Formula & Symmetry & Method & Result \\
\hline
zirconium titanium palladium nitride (ZrTi$_{2}$PdN) & P4/mmm & r2SCAN & volume of the conventional unit cell (Z = 1) 74.65 Å³ \\
γ′-PdFe$_{3}$N & - & PBEsol & volume of the conventional unit cell 54.82 Å³; number of formula units Z 1 \\
pyrite-type platinum diantimonide & Pa-3 & r2SCAN & volume of the conventional unit cell 275.2 Å³; number of atoms in the cell 12 \\
hafnium zirconium nitride (HfZrN) & Pmn2$_{1}$ & r2SCAN & volume of the conventional unit cell (Z = 2) 94.32 Å³ \\
tetragonal Heusler SnRh$_{2}$Fe & - & PET-OMat-S (machine-learned potential) & volume of the conventional unit cell 122.0 Å³; number of atoms in the cell 8; volume per atom 15.25 Å³ \\
InAl$_{3}$NP$_{2}$As & Pm & r2SCAN & volume of the conventional unit cell (8 atoms) 153.0 Å³ \\
HfZrS2Se2 & C2 & PET-OMat-S (machine-learned potential) & volume of the conventional unit cell (12 atoms) 412.6 Å³; volume per atom 34.39 Å³ \\
ZrIn$_{2}$ intermetallic & Cmmm & r2SCAN & volume of the conventional unit cell 266.2 Å³; number of formula units Z 4 \\
Hg$_{2}$Zn$_{2}$S$_{3}$Se & R3m & Stillinger-Weber (force field) & volume of the conventional unit cell (hexagonal axes) 555.1 Å³; number of formula units Z 3 \\
Sn$_{2}$Cd$_{4}$S$_{3}$Se$_{3}$ & Cm & r2SCAN & volume of the conventional unit cell 552.0 Å³; number of atoms in the cell 24 \\
Bi12NbO20 & I23 & r2SCAN+rVV10 & volume of the conventional unit cell (66 atoms) 1069 Å³ \\
C$_{4}$Cl$_{3}$CoO$_{4}$Si & R3 & r2SCAN+rVV10+SOC & volume of the conventional unit cell (hexagonal axes) 717.8 Å³; number of atoms in the cell 39 \\
RhPd$_{2}$In$_{3}$ intermetallic & P4/mmm & r2SCAN & volume of the conventional unit cell 102.7 Å³; number of atoms in the cell 6 \\
Mg2ZrRh4In & P4/mmm & r2SCAN & volume of the conventional unit cell 126.5 Å³; number of atoms in the cell 8 \\
stannite copper zinc germanium selenide & I-42m & PBEsol & volume of the conventional unit cell (16 atoms) 343.3 Å³ \\
strontium bismuth oxide (Sr$_{4}$Bi$_{2}$O) & I4/mmm & SevenNet-0 (machine-learned potential) & volume of the conventional unit cell (14 atoms) 450.7 Å³ \\
Hf2Ni3Si4 & Cmce & r2SCAN & volume of the conventional unit cell 476.6 Å³; number of atoms in the cell 36 \\
cubic BAs & F-43m & GFN1-xTB (tight binding) & volume of the conventional unit cell 104.5 Å³; number of formula units Z 4; volume per atom 13.06 Å³ \\
sodium lithium neptunium bromide (NaLi$_{2}$NpBr$_{6}$) & R3 & r2SCAN+U & volume of the conventional unit cell (hexagonal axes) 858.6 Å³; number of formula units Z 3 \\
CuIrS3 & P3m1 & r2SCAN & volume of the conventional unit cell (5 atoms) 84.70 Å³; volume per atom 16.94 Å³ \\
Mg$_{2}$Pd$_{2}$Ga intermetallic & C2/c & r2SCAN & volume of the conventional unit cell (20 atoms) 344.8 Å³ \\
MoIBr$_{2}$ & Cmcm & r2SCAN+U+rVV10 & volume of the conventional unit cell 524.0 Å³; number of atoms in the cell 16; volume per atom 32.75 Å³ \\
rubidium plutonium bromide (Rb$_{2}$PuBr$_{6}$) & Fm-3m & r2SCAN+rVV10 & volume of the conventional unit cell 1253 Å³; number of formula units Z 4; volume per atom 34.81 Å³ \\
gold gallium telluride (AuGaTe$_{2}$) & I-42d & PET-MAD-S 1.6 (machine-learned potential) & volume of the conventional unit cell 480.7 Å³; number of formula units Z 4; volume per atom 30.04 Å³ \\
NiPt$_{2}$Ag$_{5}$ intermetallic & Cmmm & LDA & volume of the conventional unit cell 240.1 Å³; number of formula units Z 2 \\
Cs6OCl4 & R-3c & SevenNet-0 (machine-learned potential) & volume of the conventional unit cell (hexagonal axes, 66 atoms) 2712 Å³ \\
Be$_{4}$TeS$_{7}$ & F-43m & PBE & volume of the conventional unit cell 967.9 Å³; number of atoms in the cell 48 \\
rubidium potassium oxide (RbKO$_{2}$) & Pmmn & r2SCAN & volume of the conventional unit cell (8 atoms) 163.9 Å³ \\
1T-TiTe2 & P-3m1 & LDA & volume of the conventional unit cell (3 atoms) 73.94 Å³ \\
lanthanum germanide (La$_{2}$Ge) & I4/mmm & r2SCAN & volume of the conventional unit cell 365.5 Å³; number of atoms in the cell 12; volume per atom 30.46 Å³ \\
Pb2Mn3O8 & R-3m & r2SCAN+U+rVV10 & volume of the conventional unit cell (hexagonal axes) 521.0 Å³; number of formula units Z 3 \\
indium aluminum nitride (InAl$_{2}$N$_{3}$) & I-4m2 & PBEsol & volume of the conventional unit cell 143.5 Å³; number of atoms in the cell 12; volume per atom 11.96 Å³ \\